Within PBEsol+SOC, MnPd2Ga [Fm-3m, #225] is found to have a net magnetic moment μ of 1.01 μB/atom.
Within DFT-r2SCAN, ZrIBr [R3m] is found to have a net magnetic moment μ of 0.00 μB/atom.
ZrTiSb [P4/nmm, #129] was studied in DFT-r2SCAN, where its net magnetic moment μ equals 0.00 μB/atom.
Hf5C3Te [P-62m, #189] was studied in DFT-r2SCAN, where its net magnetic moment μ equals 0.00 μB/atom.